Simulation summary

* orthorhombic Ga5Pd3Sr2 in Ibam: r²SCAN volume-normalised absorption cross-section of a small spherical particle in water over 400–700 nm 28 μm²/μm³, volume-normalised absorption cross-section of a small spherical particle in water over 700–1350 nm 4.1 μm²/μm³
* orthorhombic Mn3RuTi4 in Pmmm: r²SCAN magnetization M 0.33 μB per atom
* SrMnCoAs2 in I-4m2: r²SCAN shortest Co–As bond length 2.46 angstrom, shortest Mn–As bond length 2.46 angstrom, shortest Sr–As bond length 3.33 angstrom
* I4/mmm Ba2HfS4(001) on Fm-3m GeTe(100): r²SCAN+rVV10 work per unit area to separate the interface into two free surfaces 0.513 J/m², shortest distance across the interface 2.32 angstrom, interface dipole Δ -1.66 eV
* orthorhombic Cl2Cu2O in Fddd: r²SCAN (remark: without LO-TO splitting) highest phonon wavenumber at q = 0 (without LO–TO splitting) 561 cm^-1
* monoclinic Ag2F6HgTl2 in C2/m: r²SCAN calculated VBM–CBM gap 2.34 eV
* orthorhombic C2Ti2V in Cmcm: r²SCAN elastic stiffness C11 457 GPa, elastic stiffness C12 113 GPa, elastic stiffness C13 126 GPa, elastic stiffness C22 415 GPa, elastic stiffness C23 174 GPa, elastic stiffness C33 440 GPa
* orthorhombic CdMgSe6Zn4 in Pmm2: GGA-PBEsol hole effective mass mh* harmonically averaged over directions 0.285 m_0, GH 22.71 GPa, Hill-averaged Young's modulus 60.42 GPa, Poisson's ratio (Voigt–Reuss–Hill average) 0.330, polycrystalline longitudinal sound velocity 4.209 km s⁻¹
* tetragonal InMgPt2 in P4/mmm: GGA-PBEsol N(E) within ~0.4 eV of EF 0.284 states/eV per atom
* monoclinic NiPdSn2Ti2 in Pm: r²SCAN hole effective mass along b 1.1 m_0, hole effective mass along the a axis 1.5 m_0, hole effective mass mh* normal to the (001) plane 7.4 m_0
* trigonal F6InNiTl in P312: r²SCAN+U cell volume per atom 17.3 Å3/atom
* tetragonal ordered BeTe0.5S0.5 in I-42d: HSE calculated VBM–CBM gap 2.99 eV
* orthorhombic AsB4Ba3C4Fe2P in Aea2: r²SCAN magnetization M 0.00 μB per atom
* rhombohedral BeCs2Rb2Sb2 in R-3m: HSE calculated Eg^dir 1.65 eV, bandgap calculated with spin–orbit coupling (SOC) 1.47 eV, calculated lowest direct energy gap with spin–orbit effects 1.47 eV
* Lu2Si2O7 in Fd-3m: r²SCAN lattice constant a 9.511 angstrom, density ρ 7.999 g cm⁻³, ⟨dNN⟩ 1.879 angstrom; vs measured: Lu2Si2O7 (type C (monoclinic), C2/m): density 6.02 g/cm³ (powder, 293 K, pycnometer)
* cubic AlPt2Zn3 in Fd-3m: r²SCAN bulk modulus 141 GPa
* La3BiTe3 in R-3: r²SCAN + spin-orbit coupling (remark: The undoped crystal's own electrons and holes change the coefficient by 10 μV/K or more up to 10¹⁹ per cm³ at 600 K and up to 10²⁰ at 900 K, and the second set's often at heavier doping and lower temperature too. Those values, of which some even have their sign reversed, hang on the gap, and on giving electrons and holes the same relaxation time. r2SCAN usually makes a gap too narrow. HSE06 gives these bands a gap of 0.49 eV) intrinsic thermopower at room temperature -98 μV/K, intrinsic thermopower at 600 K -75 μV/K, intrinsic thermopower at 900 K -82 μV/K
* La2NiScO6 in P21/c: r²SCAN+U energy above the convex hull 39 meV/atom, density ρ 6.41 g cm⁻³
* tetragonal Cl4I2K2Ti in I4/mmm: r²SCAN+rVV10 energy above the convex hull 23 meV/atom, E_coh 3.48 eV per atom, density ρ 3.17 g cm⁻³, formation energy per atom including spin-orbit coupling -1.814 eV per atom
* orthorhombic N2Te3Y4 in Pnna: HSE calculated VBM–CBM gap 2.23 eV
* hexagonal B5Ca3La3O15 in P6_3mc: r²SCAN strongest IR peak position 1201 cm^-1, intensity of the strongest IR band 3856 km/mol, combined IR intensity of all vibrational modes 21315 km/mol, maximum polar-mode LO frequency ωLO 1375 cm^-1
* orthorhombic ordered FrBr0.25Cl0.75 in Cmmm: r²SCAN+rVV10 energy above the convex hull 52 meV/atom, density ρ 4.91 g cm⁻³, formation energy per atom including spin-orbit coupling -2.146 eV per atom
* Fm-3m SrS(100) on Fm-3m NiO(100): r²SCAN+rVV10 work per unit area to separate the interface into two free surfaces 0.765 J/m², shortest distance across the interface 2.62 angstrom, interface dipole Δ -1.02 eV
* CuSnF5 in C2/c: r²SCAN (remark: without LO-TO splitting) highest phonon wavenumber at q = 0 (without LO–TO splitting) 570 cm^-1
* tetragonal CH3EuO7S in P4_1: r²SCAN+rVV10 Vzz at the C nucleus 4.43 ×10²¹ V/m², asymmetry parameter η of the C EFG tensor 0.56, Vzz at the S nucleus 1.01 ×10²¹ V/m², asymmetry parameter η of the S EFG tensor 0.32, absolute value of the nuclear quadrupole coupling constant of sulfur 1.69 MHz, highest nuclear quadrupole resonance frequency of sulfur 0.858 MHz
* cubic Cu3S4Sb in P-43m, +2.4% uniaxial strain along [111]: GGA-PBEsol lowest zone-center optical phonon frequency (negative if imaginary) 71.09 cm^-1
* rhombohedral AlSe in R3m: r²SCAN+rVV10 bulk modulus 31 GPa
* I4/mmm VNi3(001) on R-3m Cs2O(0001): r²SCAN+rVV10 (remark: this method failed a lab check: work of separation) work per unit area to separate the interface into two free surfaces 0.69 J/m²
* tetragonal N2SiZn in I-42d: r²SCAN single-axis rms displacement u_rms (Zn, 298 K) 0.066 angstrom, single-axis rms displacement u_rms (Si, 298 K) 0.051 angstrom, single-axis rms displacement u_rms (N, 298 K) 0.059 angstrom
* tetragonal BiSr2 in I4/mmm: r²SCAN + spin-orbit coupling (remark: The undoped crystal's own electrons and holes change the coefficient by 10 μV/K or more up to 10²⁰ per cm³ at 300 K, up to 10²¹ at 600 K and up to 10²¹ at 900 K, and the second set's often at heavier doping and lower temperature too. Those values, of which some even have their sign reversed, hang on the overlap, and on giving electrons and holes the same relaxation time. r2SCAN can close a real gap. HSE06 gives these bands no gap) intrinsic Saa(600 K) -1 μV/K, intrinsic Saa(900 K) -14 μV/K, thermoelectric power of the undoped crystal parallel to the c axis at room temperature 42 μV/K, thermoelectric power of the undoped crystal parallel to the c axis at 600 K 60 μV/K, thermoelectric power of the undoped crystal parallel to the c axis at 900 K 19 μV/K
* orthorhombic ordered Ba0.5Sr0.5O in Cmmm: HSE (remark: doubtful: two programs disagree under PBEsol) ⟨dNN⟩ 2.451 angstrom
* cubic HgRh2Se4 in Fd-3m, Ni_Rh center: r²SCAN with HSE06 band edges number of singly occupied orbitals in the 0 charge state 1, number of singly occupied orbitals in the -1 charge state 2